First-principles data

1. CuLi₄TeO₆ in C2: r2SCAN+U magnitude of the Cu spin magnetic moment with spin-orbit coupling 0.70 μ_B
2. MnSb₂Se₄ in C2/m: r2SCAN+rVV10 magnitude of the Mn spin magnetic moment with spin-orbit coupling 4.34 μ_B
3. PuTl₂I₄Br₂ in P-1: r2SCAN+U magnitude of the Pu spin magnetic moment with spin-orbit coupling 3.99 μ_B
4. U₃Ba₂S₈ in C2/m: r2SCAN+rVV10 magnitude of the U spin magnetic moment with spin-orbit coupling 1.78 μ_B, net μ_spin (SOC) 5.66 μB per formula unit
5. GdKFr₂Cl₆ in Fm-3m: r2SCAN+rVV10 magnitude of the Gd spin magnetic moment with spin-orbit coupling 6.91 μ_B, net μ_spin (SOC) 6.97 μB per formula unit
6. AmAtF in P4/nmm: r2SCAN+rVV10 magnitude of the Am spin magnetic moment with spin-orbit coupling 6.13 μ_B
7. Ir₂CoCr in Cmcm: DFT (r2SCAN) magnitude of the Cr spin magnetic moment with spin-orbit coupling 2.51 μ_B, magnitude of the Co spin magnetic moment with spin-orbit coupling 1.98 μ_B, magnitude of the Ir spin magnetic moment with spin-orbit coupling 0.53 μ_B, net μ_spin (SOC) 0.32 μB per formula unit
8. Pt₆FeV in P4/mmm: DFT (r2SCAN) magnitude of the V spin magnetic moment with spin-orbit coupling 1.51 μ_B, magnitude of the Fe spin magnetic moment with spin-orbit coupling 3.59 μ_B, net μ_spin (SOC) 6.26 μB per formula unit
9. Hf₂Gd₂O₇ in C2/m: DFT (r2SCAN) magnitude of the Gd spin magnetic moment with spin-orbit coupling 6.80 μ_B
10. VSI in P21/m: r2SCAN+rVV10 magnitude of the V spin magnetic moment with spin-orbit coupling 1.81 μ_B, net μ_spin (SOC) 2.01 μB per formula unit
11. CeLa₂Tl₃Te₆ in C2/m: r2SCAN+rVV10 magnitude of the Ce spin magnetic moment with spin-orbit coupling 1.04 μ_B, net μ_spin (SOC) 0.99 μB per formula unit
12. Sn₃Ru₄Nb in I4/mmm: DFT (r2SCAN) magnitude of the Ru spin magnetic moment with spin-orbit coupling 0.25 μ_B, net μ_spin (SOC) 0.95 μB per formula unit
13. Al₄Cr₂Hf in I4/mmm: DFT (r2SCAN) magnitude of the Cr spin magnetic moment with spin-orbit coupling 2.75 μ_B
14. Ce2Rh2Tl in P4/mbm: DFT (r2SCAN) magnitude of the Ce spin magnetic moment with spin-orbit coupling 0.12 μ_B
15. Ir₂NiMn in I-4m2: DFT (r2SCAN) magnitude of the Mn spin magnetic moment with spin-orbit coupling 3.47 μ_B
16. HgCu₂NaCl₆ in C2/c: r2SCAN+U+rVV10 magnitude of the Cu spin magnetic moment with spin-orbit coupling 0.32 μ_B, net μ_spin (SOC) 0.99 μB per formula unit
17. IrGa₂CoO₈ in Cmmm: r2SCAN+U magnitude of the Co spin magnetic moment with spin-orbit coupling 0.81 μ_B
18. W₃RhTl₂O₁₂ in C2/m: DFT (r2SCAN) magnitude of the Rh spin magnetic moment with spin-orbit coupling 0.48 μ_B, net μ_spin (SOC) 0.98 μB per formula unit
19. CrMgBi₂O₆ in P-1: r2SCAN+U magnitude of the Cr spin magnetic moment with spin-orbit coupling 1.75 μ_B, net μ_spin (SOC) 1.99 μB per formula unit
20. Cr2TiTe4 in C2/m: r2SCAN+rVV10 magnitude of the Cr spin magnetic moment with spin-orbit coupling 3.39 μ_B, magnitude of the Ti spin magnetic moment with spin-orbit coupling 1.17 μ_B, magnitude of the Te spin magnetic moment with spin-orbit coupling 0.15 μ_B, net μ_spin (SOC) 8.04 μB per formula unit
21. CsNpPuCl6 in C2/c: r2SCAN+rVV10 magnitude of the Np spin magnetic moment with spin-orbit coupling 3.69 μ_B, magnitude of the Pu spin magnetic moment with spin-orbit coupling 5.08 μ_B
22. AgMn5I12 in C2/m: r2SCAN+U+rVV10 magnitude of the Mn spin magnetic moment with spin-orbit coupling 4.61 μ_B, net μ_spin (SOC) 24.06 μB per formula unit
23. UPaNa₂Se₄ in P2/m: r2SCAN+rVV10 magnitude of the Pa spin magnetic moment with spin-orbit coupling 1.18 μ_B, magnitude of the U spin magnetic moment with spin-orbit coupling 2.48 μ_B
24. WZrCa₂O₆ in P2₁/c: r2SCAN+U magnitude of the W spin magnetic moment with spin-orbit coupling 0.89 μ_B